First-principles data

r2SCAN meta-GGA run on Ca3ZnGe3 (C2/m) finished: ratio of absorption cross-section to particle volume for a small sphere suspended in water at wavelengths of 400 to 700 nm = 9.7 μm²/μm³, ratio of absorption cross-section to particle volume for a small sphere suspended in water at wavelengths of 700 to 1350 nm = 4.4 μm²/μm³
r2SCAN meta-GGA run on Sc3Zn4Ge2 (P-62m) finished: ratio of absorption cross-section to particle volume for a small sphere suspended in water at wavelengths of 400 to 700 nm = 11 μm²/μm³, ratio of absorption cross-section to particle volume for a small sphere suspended in water at wavelengths of 700 to 1350 nm = 3.9 μm²/μm³
r2SCAN meta-GGA run on Co4Si (I4/m) finished: ratio of absorption cross-section to particle volume for a small sphere suspended in water at wavelengths of 400 to 700 nm = 18 μm²/μm³, ratio of absorption cross-section to particle volume for a small sphere suspended in water at wavelengths of 700 to 1350 nm = 4.4 μm²/μm³
r2SCAN meta-GGA run on Sc12Ni6P (Im-3) finished: ratio of absorption cross-section to particle volume for a small sphere suspended in water at wavelengths of 400 to 700 nm = 16 μm²/μm³, ratio of absorption cross-section to particle volume for a small sphere suspended in water at wavelengths of 700 to 1350 nm = 5.8 μm²/μm³
r2SCAN meta-GGA run on TiNbFe2 (P4/mmm) finished: ratio of absorption cross-section to particle volume for a small sphere suspended in water at wavelengths of 400 to 700 nm = 11 μm²/μm³, ratio of absorption cross-section to particle volume for a small sphere suspended in water at wavelengths of 700 to 1350 nm = 4.8 μm²/μm³
r2SCAN meta-GGA run on Sc3Pd12Zn (P4/mmm) finished: ratio of absorption cross-section to particle volume for a small sphere suspended in water at wavelengths of 400 to 700 nm = 9.7 μm²/μm³, ratio of absorption cross-section to particle volume for a small sphere suspended in water at wavelengths of 700 to 1350 nm = 6.8 μm²/μm³
r2SCAN+rVV10 run on PdTeSe4 (C2/m) finished: ratio of absorption cross-section to particle volume for a small sphere suspended in water at wavelengths of 400 to 700 nm = 9.4 μm²/μm³, ratio of absorption cross-section to particle volume for a small sphere suspended in water at wavelengths of 700 to 1350 nm = 2.0 μm²/μm³
r2SCAN meta-GGA run on Sr2PdZn2 (Amm2) finished: ratio of absorption cross-section to particle volume for a small sphere suspended in water at wavelengths of 400 to 700 nm = 32 μm²/μm³, ratio of absorption cross-section to particle volume for a small sphere suspended in water at wavelengths of 700 to 1350 nm = 7.2 μm²/μm³